First-principles data

| Crystal | Symmetry | Theory | Cv (T = 50 K) [J/(mol K)] | Cv (T = 100 K) [J/(mol K)] | Cv (T = 200 K) [J/(mol K)] | Cv (T = 298 K) [J/(mol K)] | Cv (T = 600 K) [J/(mol K)] | Cv (T = 1000 K) [J/(mol K)] |
|---|---|---|---|---|---|---|---|---|
| DyCo₂Ge₂ | I4/mmm | r2SCAN | 32.0 | 73.5 | 106.5 | 116.0 | 122.5 | 124.0 |
| Na₃Co(NO₂)₆ | R-3 | r2SCAN+U | 81 | 194 | 308 | 365 | 460 | 508 |
| GaAl3O6 | R-3 | r2SCAN | 6 | 35 | 112 | 164 | 222 | 239 |
| Ca₃Ta₂O₈ | I4₁/a | r2SCAN | 38 | 108 | 203 | 251 | 302 | 316 |
| Ho2Be2SiO7 | P-421m | r2SCAN | 24 | 67 | 143 | 194 | 262 | 284 |
| Sn(AsO₄)F | Pnma | r2SCAN | 24.5 | 59.5 | 104.3 | 128.8 | 158.2 | 168.0 |
| τ-boride Ti₃Co₂₀B₆ | - | r2SCAN | 64 | 273 | 510 | 606 | 690 | 710 |
| MgInCr₄Se₈ | F-43m | r2SCAN | 97 | 217 | 304 | 328 | 343 | 347 |